{"formula": "orthorhombic FeCoMn", "sg": "Pnma", "case": "+2% uniaxial strain along [010], other dimensions held", "xc": "r2SCAN", "average nearest-neighbour interatomic distance [Å]": 2.419, "min. Fe–1NN distance [Å]": 2.415, "longest Fe bond length in the first coordination shell [Å]": 2.461}
{"formula": "orthorhombic Zr6FeCu5", "sg": "Immm", "case": "on the lattice of Zr6FeCd5", "xc": "PBEsol", "average nearest-neighbour interatomic distance [Å]": 2.877, "average distance from the Cu site to its 14 nearest neighbors [Å]": 3.168}
{"formula": "MgSc2Se2Te2", "sg": "P1", "case": "on the lattice of MgGa2Se2Te2", "xc": "r2SCAN", "average nearest-neighbour interatomic distance [Å]": 2.583, "average distance from the Sc site to its 4 nearest neighbors [Å]": 2.637}
{"formula": "rock-salt barium oxide", "case": "+4.5% shear strain between [001] and [110]", "xc": "HSE06", "average nearest-neighbour interatomic distance [Å]": 2.765, "min. O–1NN distance [Å]": 2.765, "longest O bond length in the first coordination shell [Å]": 2.765}